Simulation summary

Sr2NiAgSn4 (space group #38) by DFT-r2SCAN → abs. cross section per particle volume (small sphere in water, 400–700 nm) 16 μm²/μm³, abs. cross section per particle volume (small sphere in water, 700–1350 nm) 9.0 μm²/μm³
Sc3NbPd12 (space group #123) by DFT-r2SCAN → abs. cross section per particle volume (small sphere in water, 400–700 nm) 8.1 μm²/μm³, abs. cross section per particle volume (small sphere in water, 700–1350 nm) 2.4 μm²/μm³
Zr3Co2IrGa3 (space group #189) by DFT-r2SCAN → abs. cross section per particle volume (small sphere in water, 400–700 nm) 10 μm²/μm³, abs. cross section per particle volume (small sphere in water, 700–1350 nm) 3.9 μm²/μm³
WMo4 (space group #12) by DFT-r2SCAN → abs. cross section per particle volume (small sphere in water, 400–700 nm) 9.0 μm²/μm³, abs. cross section per particle volume (small sphere in water, 700–1350 nm) 4.8 μm²/μm³
MoCr4Ga (space group #216) by DFT-r2SCAN → abs. cross section per particle volume (small sphere in water, 400–700 nm) 8.2 μm²/μm³, abs. cross section per particle volume (small sphere in water, 700–1350 nm) 2.1 μm²/μm³
LaYRh4Si4 (space group #123) by DFT-r2SCAN → abs. cross section per particle volume (small sphere in water, 400–700 nm) 19 μm²/μm³, abs. cross section per particle volume (small sphere in water, 700–1350 nm) 5.8 μm²/μm³
Ba3Au4Bi4 (space group #71) by r²SCAN+rVV10 → abs. cross section per particle volume (small sphere in water, 400–700 nm) 18 μm²/μm³, abs. cross section per particle volume (small sphere in water, 700–1350 nm) 5.0 μm²/μm³
Y2ScRu3 (space group #65) by DFT-r2SCAN → abs. cross section per particle volume (small sphere in water, 400–700 nm) 18 μm²/μm³, abs. cross section per particle volume (small sphere in water, 700–1350 nm) 9.0 μm²/μm³
ScMg3Zn8 (space group #160) by DFT-r2SCAN → abs. cross section per particle volume (small sphere in water, 400–700 nm) 10 μm²/μm³, abs. cross section per particle volume (small sphere in water, 700–1350 nm) 3.0 μm²/μm³
Y2Ni2Ag (space group #127) by DFT-r2SCAN → abs. cross section per particle volume (small sphere in water, 400–700 nm) 20 μm²/μm³, abs. cross section per particle volume (small sphere in water, 700–1350 nm) 5.0 μm²/μm³
CoNiCuAl (space group #216) by DFT-r2SCAN → abs. cross section per particle volume (small sphere in water, 400–700 nm) 24 μm²/μm³, abs. cross section per particle volume (small sphere in water, 700–1350 nm) 4.4 μm²/μm³
Pd7AlP2Te2 (space group #139) by DFT-r2SCAN → abs. cross section per particle volume (small sphere in water, 400–700 nm) 16 μm²/μm³, abs. cross section per particle volume (small sphere in water, 700–1350 nm) 3.0 μm²/μm³